According to r2SCAN+U, Al<sub>2</sub>VO<sub>4</sub> (P4<sub>1</sub>22) has a largest atomic magnetic moment of 2.13 μB, a saturation magnetisation μ_0M_s of 0.00 T and a ferromagnetic stabilization energy relative to the lowest competing magnetic order of -237.1 meV per magnetic atom.
According to r²SCAN, Tb<sub>5</sub>Fe<sub>12</sub>As<sub>7</sub> (P4/mmm) (remark: 4f moments left out; the magnetic order is undecided) has a largest atomic magnetic moment of 3.09 μB, a saturation magnetisation μ_0M_s of 0.87 T, a magnitude of the spin polarisation P at the Fermi energy of 36 % and a ferromagnetic stabilization energy relative to the lowest competing magnetic order of 0.0 meV per magnetic atom.
According to r²SCAN, Fe<sub>5</sub>Si<sub>2</sub>Te<sub>2</sub> (P4<sub>2</sub>/m) has a largest atomic magnetic moment of 2.88 μB, a saturation magnetisation μ_0M_s of 0.00 T, a magnitude of the spin polarisation P at the Fermi energy of 0.00 % and a ferromagnetic stabilization energy relative to the lowest competing magnetic order of -19 meV per magnetic atom.
At the r2SCAN+U level, BaLaFeMoO6 (P-42c) shows a largest atomic magnetic moment of 3.96 μB, a saturation magnetisation μ_0M_s of 0.00 T and a ferromagnetic stabilization energy relative to the lowest competing magnetic order of -137.6 meV per magnetic atom.